DFT results

Formula	Method	Remark	Thermal conductivity at room temperature [W/m·K]	κ$_{el}$(300 K) [W/m·K]	Vibrational thermal conductivity κ$_{vib}$ (300 K) [W/m·K]
glassy B$_{24}$Nb$_8$Ta$_{39}$Ti$_{29}$	r2SCAN	a learned potential made the glass; this method failed its lab check	4.63	4.17	0.46